Calculated properties

crystal  symmetry  method  remark  result
Ti2MoN4  Pmma  DFT-r2SCAN  -  unit-cell volume (Z = 4) 291.5 Å³; volume per atom 10.41 Å³
orthorhombic Zr2Cr3Fe  Amm2  DFT-PBE  -  unit-cell volume 356.4 Å³; number of atoms in the cell 24
Ba5Bi2OTe  P4/mmm  DFT-r2SCAN  -  unit-cell volume (9 atoms) 356.5 Å³
tetragonal Au2ZnGeSe4  I-42m  r2SCAN+SOC  -  unit-cell volume (Z = 2) 391.9 Å³
monoclinic HgC2NH8Br3  P21/m  r2SCAN+rVV10  -  unit-cell volume 427.8 Å³; number of atoms in the cell 30
PdNiSn2  Pmn21  DFT-PBEsol  -  unit-cell volume (Z = 2) 141.6 Å³
SnGe3HfSiN8  Pm  PET-MAD-S 1.6 (machine-learned potential)  -  unit-cell volume 186.7 Å³; number of formula units Z 1
Ni6HfAl  P-6m2  DFT-r2SCAN  -  unit-cell volume 94.76 Å³; number of atoms in the cell 8
Cu3Si  P63/mmc  DFT-PBEsol  -  unit-cell volume (Z = 2) 92.40 Å³
Ti3Ru  Fm-3m  LAK  doubtful: the cells may be in different spin or electronic states, so their differences needn't come from the stated change  unit-cell volume 258.3 Å³; number of atoms in the cell 16
hexagonal ordered Mo0.5W0.5N  P-6m2  PET-OMat-S (machine-learned potential)  -  unit-cell volume 82.26 Å³; number of atoms in the cell 8; volume per atom 10.28 Å³
trigonal Pb7Si2C3  P3m1  LAK  -  unit-cell volume (12 atoms) 314.4 Å³
cubic tungsten  Fm-3m  EAM (force field)  -  unit-cell volume (4 atoms) 70.05 Å³
triclinic Zr2NbVN4  P1  DFT-r2SCAN  -  unit-cell volume 88.80 Å³; number of atoms in the cell 8
triclinic C16H8F4I2N2O2  P-1  r2SCAN+rVV10  -  unit-cell volume (Z = 1) 419.9 Å³
rhombohedral zinc metastannate  R32  DFT-PBEsol  -  unit-cell volume (hexagonal axes, 30 atoms) 341.7 Å³; volume per atom 11.39 Å³
tetragonal Ti8NiZn3  P4/mmm  DFT-r2SCAN  -  unit-cell volume 187.9 Å³; number of atoms in the cell 12; volume per atom 15.66 Å³
orthorhombic KCuZrS3  Cmcm  DFT-PBE  -  unit-cell volume (24 atoms) 531.0 Å³
tetragonal Ti5Fe4Rh  P4/mmm  AM05  -  unit-cell volume (10 atoms) 127.3 Å³
MnPdGa2  P4/mmm  DFT-r2SCAN  -  unit-cell volume 57.36 Å³; number of atoms in the cell 4
monoclinic In5GaP3As3  Cm  SCAN  -  unit-cell volume (24 atoms) 621.9 Å³; volume per atom 25.91 Å³
triclinic Cu2Hg2SnO5  P1  r2SCAN+rVV10  -  unit-cell volume (Z = 8) 1044 Å³
PtPdGeSi  P21/m  DFT-PBEsol  -  unit-cell volume 123.2 Å³; number of formula units Z 2
monoclinic ordered CdS0.125Se0.875  Pm  Stillinger-Weber (force field)  -  unit-cell volume 437.0 Å³; number of atoms in the cell 16; volume per atom 27.31 Å³